Calculations on ScHf2ZnN in P4/mmm with r²SCAN yield a states at Fermi level with spin-orbit coupling of 0.42 per eV per atom and a cohesive energy with spin-orbit coupling of 5.38 eV/atom.

With r²SCAN, we obtain for SnGaBa₄ in P1̄, triclinic a states at Fermi level with spin-orbit coupling of 0.35 per eV per atom.